WC run on SiGe in P-6m2 finished: volume of the conventional unit cell = 170.4 Å³, number of formula units Z = 4
LAK run on TaHfC2 in P-6m2 finished: volume of the conventional unit cell = 47.68 Å³, number of atoms in the cell = 4
PBEsol run on L10 PtCo in P4/mmm (remark: not the ground state) finished: volume of the conventional unit cell = 25.59 Å³, number of atoms in the cell = 2
rev-vdW-DF2 run on GeCl2Br2 in C2/c finished: volume of the conventional unit cell (20 atoms) = 626.7 Å³
r2SCAN+rVV10 run on SnGeTe2 in Pmn2_1 finished: volume of the conventional unit cell = 242.3 Å³, number of formula units Z = 2
PET-MAD-S 1.6 (machine-learned potential) run on GaScInN3 in I4mm finished: volume of the conventional unit cell (12 atoms) = 134.3 Å³
PBEsol run on Hf3NbC4 in P6_3/mmc finished: volume of the conventional unit cell (Z = 2) = 190.2 Å³
r2SCAN run on KCu3S2 in R-3m finished: volume of the conventional unit cell (hexagonal axes, 18 atoms) = 345.8 Å³, volume per atom = 19.21 Å³
PBEsol run on FeCN2 in P6_3/mmc (remark: not the ground state) finished: volume of the conventional unit cell = 77.96 Å³, number of formula units Z = 2
PBEsol run on SnSi3 in P2/m finished: volume of the conventional unit cell = 186.1 Å³, number of formula units Z = 2
r2SCAN run on Rb2PbSn2Se4 in C2/m finished: volume of the conventional unit cell (Z = 2) = 593.0 Å³
r2SCAN run on NaScTe2 in R-3m finished: volume of the conventional unit cell (hexagonal axes) = 347.8 Å³, number of formula units Z = 3
r2SCAN run on BaCu2S2 in C2/m finished: volume of the conventional unit cell = 263.1 Å³, number of formula units Z = 2
PBE0 run on K2NiF4-type Sr2HfO4 finished: volume of the conventional unit cell = 213.2 Å³, number of formula units Z = 2
SevenNet-l3i5 (machine-learned potential) run on Mg2Cd3AgCu2 in C222 finished: volume of the conventional unit cell = 286.4 Å³, number of formula units Z = 2
PBEsol run on In5AsSb4 in I-4m2 finished: volume of the conventional unit cell (20 atoms) = 667.1 Å³